DFT results

orthorhombic Fe4O3F5 (#63)
functional: r²SCAN+U
energy above hull: 38 meV/atom
density: 4.50 g/cm³

Ta3Pt (Pm-3n)
functional: r²SCAN
unscreened plasma energy of free electrons: 3.15 eV
sunlight absorbed by an opaque piece: 36 %
daylight through a 10 nm film: 12 %
mean interband ε2 from 800 to 2500 nm: 49

monoclinic PtN2S2 (#12), conduction electrons
functional: r²SCAN+SOC
Seebeck coefficient at 600 K (doping 1e+18 per cm³): -796 μV/K
Seebeck coefficient at 600 K (doping 1e+19 per cm³): -598 μV/K
Seebeck coefficient at 600 K (doping 1e+20 per cm³): -399 μV/K
Seebeck coefficient at 600 K (doping 1e+21 per cm³): -202 μV/K

tetragonal dizirconium silicide (#140), under biaxial strain of +1.6% in the (001) plane, other dimensions fixed
functional: HSE06
lowest optical phonon at the zone centre (negative if imaginary): 143.6 cm⁻¹

tetragonal AgBaSb2 (#129)
functional: r²SCAN+rVV10
theoretical band gap: 0.0 eV

Y3Rh7P4 (C2/m)
functional: r²SCAN
volume: 16 Å³/atom

monoclinic Sn3Pd4Y (#6)
functional: r²SCAN
colour CIELAB (L*): 80
colour CIELAB (a*): 2
colour CIELAB (b*): 8
colour CIELAB (C*): 9

monoclinic Rh2Ni6Fe (#12)
functional: r²SCAN
nearest neighbours (Ni–Ni): 2.47 Å
nearest neighbours (Fe–Rh): 2.52 Å
nearest neighbours (Ni–Rh): 2.52 Å

Cd3Te2S (Cmc21)
functional: HSE06
theoretical least direct gap: 1.70 eV

monoclinic AgPt2Ca2 (#15)
functional: r²SCAN
plasma frequency: 3.63 eV
rms Fermi velocity: 6.06 ×10⁵ m/s
resistivity times mean free path: 23.9 ×10⁻¹⁶ Ω m²
lowest plasma frequency: 2.99 eV
highest plasma frequency: 4.09 eV
resistivity times mean free path along best axis: 19.9 ×10⁻¹⁶ Ω m²

orthorhombic tungsten digermanide (102) (#62), Ge-terminated, with Ge and Ge beneath
functional: r²SCAN
work function: 4.5 eV

tetragonal Ni4CoSc5 (#123)
functional: r²SCAN
plasma frequency: 4.83 eV
rms Fermi velocity: 4.70 ×10⁵ m/s
resistivity times mean free path: 10.8 ×10⁻¹⁶ Ω m²
lowest plasma frequency: 2.48 eV
highest plasma frequency: 5.66 eV
resistivity times mean free path along best axis: 8.29 ×10⁻¹⁶ Ω m²

tetragonal Ga5AgMg4 (110) (#123), 8.5 Å slab
functional: HSE06
theoretical band gap: 0.0 eV

La2Bi7O14 (P1)
functional: r²SCAN+rVV10
layer thickness between outermost nuclei: 6.05 Å
layer spacing in the crystal: 9.20 Å
shortest contact between layers: 3.35 Å

monoclinic Ru2O5 (#12), at T = 600 K
functional: r²SCAN
cubic forces at classical thermal displacements percent of harmonic: 21
four phonon percent of heat carrying phonons scattering: 10
tunnelling percent of conductivity: 2

orthorhombic AuGeS (#31)
functional: r²SCAN
states at the Fermi level per eV per atom of its element (Au 5d): 0.24
states at the Fermi level per eV per atom of its element (Ge 4s): 0.17
states at the Fermi level per eV per atom of its element (Ge 4p): 0.26
states at the Fermi level per eV per atom of its element (S 3p): 0.36

monoclinic Au2Pd (#12)
functional: r²SCAN
states at the Fermi level: 0.32 per eV per atom

a-AsSeS (atomic ratio As:Se:S = 26:43:31)
functional: r²SCAN+rVV10
remark: a learned potential made the glass; its conductivities tend to be high
Cahill-Pohl minimum thermal conductivity at 300 K: 0.27 W/(m K)
Cahill-Pohl minimum thermal conductivity at high temperature: 0.27 W/(m K)
longitudinal speed of sound: 2.23 km/s
transverse speed of sound: 1.18 km/s

orthorhombic FeCoF4 (#30)
functional: r²SCAN+U
theoretical band gap: 2.7 eV

Rh5Pt6Cu (Immm)
functional: r²SCAN
nearest neighbours (Pt–Cu): 2.71 Å
nearest neighbours (Rh–Pt): 2.72 Å
nearest neighbours (Rh–Rh): 2.72 Å

rhombohedral Bi2Sr3Te6 (#166)
functional: rev-vdW-DF2
energy of formation: -1.0 eV/atom

Ba3La2Si3O12 (Ia-3d)
functional: HSE06
theoretical band gap: 3.9 eV

Hf4C2BiAs (P-6m2)
functional: r²SCAN
unscreened plasma energy of free electrons: 4.23 eV
least unscreened plasma energy over polarisations: 1.91 eV
lowest plasmon: 7.75 eV
plasmonic quality −ε1/ε2 at 633 nm: 0.18
sunlight absorbed by an opaque piece: 42 %
daylight through a 10 nm film: 31 %

Ca3AsCl3 (Pm-3m), holes
functional: HSE06+SOC
Seebeck coefficient at 600 K (doping 1e+18 per cm³): 562 μV/K
Seebeck coefficient at 600 K (doping 1e+19 per cm³): 366 μV/K
Seebeck coefficient at 600 K (doping 1e+20 per cm³): 184 μV/K
Seebeck coefficient at 600 K (doping 1e+21 per cm³): 77 μV/K